* Fe3Zn (space group Pm-3m, no. 221): optB86b-vdW cell volume V 47.07 Å³, number of atoms in the cell 4
* LiUBr6 (space group C2, no. 5): r2SCAN+rVV10 cell volume V (Z = 2) 496.0 Å³, volume per atom 31.00 Å³
* Cu2MgSiS2Te2 (space group Fmm2, no. 42): HSE12+SOC cell volume V 737.0 Å³, number of atoms in the cell 32
* YTlSe2 (space group R-3m, no. 166): r2SCAN cell volume V (hexagonal axes) 349.8 Å³, number of atoms in the cell 12
* NbPt2Al (space group P4/mmm, no. 123): MS-B86bl cell volume V (Z = 1) 60.35 Å³
* lead titanate (space group P4mm, no. 99): r2SCAN cell volume V (5 atoms) 64.53 Å³
* MgSe2 (space group C2/m, no. 12): MACE-MPA-0 (machine-learned potential) cell volume V 150.9 Å³, number of formula units Z 2, volume per atom 25.15 Å³
* Y3PdAg2 (space group P4/mmm, no. 123): PET-OMat-S (machine-learned potential) cell volume V (6 atoms) 140.0 Å³
* BaSr2CaPt (space group P4/mmm, no. 123): r2SCAN cell volume V 214.1 Å³, number of formula units Z 1
* Tl2PbNi2O6 (space group C2/m, no. 12): r2SCAN+U cell volume V 301.0 Å³, number of formula units Z 2
* GaGeO3 (space group P-31m, no. 162): HSE06 cell volume V 124.5 Å³, number of formula units Z 2
* ScRhTe (space group F-43m, no. 216): r2SCAN cell volume V (Z = 4) 247.2 Å³
* calcium fluoride (space group Pnma, no. 62): PET-OMAD-S (machine-learned potential) cell volume V 146.3 Å³, number of atoms in the cell 12, volume per atom 12.19 Å³
* YZn12 (space group I4/mmm, no. 139): r2SCAN cell volume V (Z = 2) 392.1 Å³, volume per atom 15.08 Å³
* PbCdSe2 (space group P3m1, no. 156): MACE-MPA-0 (machine-learned potential) cell volume V (4 atoms) 140.1 Å³, volume per atom 35.03 Å³
* Tl2HfBr2I4 (space group C2/m): LDA cell volume V (Z = 2) 582.6 Å³, volume per atom 32.36 Å³